Computed values

When Ni₂As (space group P4/nmm) is calculated with r2SCAN meta-GGA, the unit cell volume is 74.22 Å³ and the number of formula units Z is 2. We ran DFT (PBEsol) on NaMnCl₄ (space group Cmmm) and found that its unit cell volume is 277.0 Å³ and its number of atoms in the cell is 12.